Calculated properties

| Compound | Symmetry | System | Functional | Remark | Result |
|---|---|---|---|---|---|
| ordered Ta₀.₇₅Nb₀.₂₅Se₂ | #166 | - | HSEsol | - | density of states within about 0.4 eV of the Fermi level 0.415 states/eV per atom |
| GeMgO₆Te | #163 | antimony atom occupying a tellurium lattice site (SbTe), in equilibrium with the host's decomposition products | r2SCAN with HSE06 band edges | further charges may be stable | formation energy with Fermi level at valence band top (charge 0) 2.04 eV; formation energy with Fermi level at valence band top (charge -1) 3.76 eV |
| amorphous zinc gallium indium oxide (Zn₀.₃₈Ga₀.₃₇In₀.₂₅O₁.₃₁) | - | - | r2SCAN+rVV10 | a learned potential made the glass | density 5.714 g/cm³; Young's modulus 94.010 GPa; mean coordination of the cations 4.614; mean bond length 1.997 Å; formation energy -1.780 eV/atom |
| NaBr·2H2O | P21/c | O vacancy, site 4e at 0.21 0.69 0.83 | HSE06 | further charges may be stable | transition level above valence band (+2/0) 1.18 eV; transition level below conduction band (+2/0) 4.56 eV |
| FeScO3 | Pnma | - | r²SCAN | - | mean spins with what they induce (Fe) 4.73 μB |
| AgGe₂LaMg | #119 | - | r²SCAN | metallic, and in good metals electrons carry most of the heat | bulk over shear modulus 2.28; longitudinal sound speed 4.26 km/s; transverse sound speed 2.24 km/s; mean sound speed 2.51 km/s; Debye temperature 268 K; minimum lattice thermal conductivity 0.63 W/(m K) |
| CuLa₄Ru | #65 | - | PET-OMat-S (machine-learned potential) | without LO-TO splitting | highest zone-center phonon 144 cm⁻¹ |
| BaGa₆ | #123 | - | r²SCAN | - | density 5.930 g/cm³; mean distance to the nearest neighbour 2.631 Å; lattice constant a 4.437 Å; lattice constant c 7.904 Å; mean distance from the Ba site to its 16 nearest neighbours 3.466 Å |
| O₁₂Rh₂Y₅ | #12 | - | r²SCAN | - | spin polarisation of current -100 % |
| Te₃Zr₂ | #12 | - | r2SCAN+rVV10 | - | plasma frequency 1.50 eV; rms Fermi velocity 2.28 ×10⁵ m/s; resistivity times mean free path 54.3 ×10⁻¹⁶ Ω m²; lowest plasma frequency 1.12 eV; highest plasma frequency 1.72 eV; resistivity times mean free path along best axis 42.4 ×10⁻¹⁶ Ω m² |
| Ag₂Se₃Sn | #44 | mobile holes (h⁺) | r2SCAN + spin-orbit coupling | The undoped crystal's own electrons and holes change the coefficient by 10 μV/K or more up to 10²⁰ per cm³ at 300 K, up to 10²⁰ at 600 K and up to 10²⁰ at 900 K, and the second set's often at heavier doping and lower temperature too. Those values, of which some even have their sign reversed, hang on the overlap, and on giving electrons and holes the same relaxation time. r2SCAN can close a real gap | Seebeck coefficient at 900 K (doping 1e+18 per cm³) -34 μV/K; Seebeck coefficient at 900 K (doping 1e+19 per cm³) -27 μV/K; Seebeck coefficient at 900 K (doping 1e+20 per cm³) 40 μV/K; Seebeck coefficient at 900 K (doping 1e+21 per cm³) 71 μV/K |
| ordered W₀.₅Mo₀.₅AlN₂ | #156 | (112̄0)-oriented surface, thickness t = 7.5 Å | HSE06 | - | calculated band gap 0.00 eV |